First-principles data

compound & symmetry & functional & result \\
\hline
CdHg$_2$ZnTe$_4$ & P-4m2, No. 115 & HSE & unit cell volume 269.3 Å³; number of atoms in the cell 8; volume per atom 33.67 Å³ \\
Nb$_3$B$_4$ & Immm, No. 71 & r²SCAN & cell volume V (Z = 2) 146.4 Å³; volume per atom 10.46 Å³ \\
PdSiSe$_3$ & C2/m, No. 12 & r2SCAN+rVV10 & unit-cell volume (20 atoms) 477.6 Å³ \\
Ti3Mo2Al & P4/mmm & GGA-PBEsol & conventional cell volume (Z = 1) 93.66 Å³ \\
In$_2$Ga$_2$P$_3$Sb & Amm2, No. 38 & PBEsol+D3(BJ) & conventional cell volume 383.8 Å³; number of atoms in the cell 16 \\
MnNi4Al2Ge & R-3m & r²SCAN & cell volume V (hexagonal axes) 286.3 Å³; number of atoms in the cell 24 \\
Ba6BiAl(BO3)6 & P-3m1 & r2SCAN+rVV10 & unit cell volume (32 atoms) 425.0 Å³ \\
ScRhZn$_2$ & I4/mmm, No. 139 & PET-OMat-S (machine-learned potential) & cell volume V (Z = 2) 125.1 Å³ \\
Hg8SeTe7 & P-42m & GGA-PBEsol & conventional cell volume 540.1 Å³; number of formula units Z 1; volume per atom 33.75 Å³ \\
orthorhombic lead hafnate & Pbam, No. 55 & revPBE & unit-cell volume 591.2 Å³; number of formula units Z 8; volume per atom 14.78 Å³ \\
Lu$_3$ScAu$_4$Sn$_4$ & P-43m, No. 215 & PET-OMAD-S (machine-learned potential) & cell volume V (12 atoms) 279.1 Å³; volume per atom 23.26 Å³ \\
LaPdAuGe$_2$ & P4/nmm, No. 129 & GGA-PBEsol & unit cell volume (10 atoms) 196.2 Å³; volume per atom 19.62 Å³ \\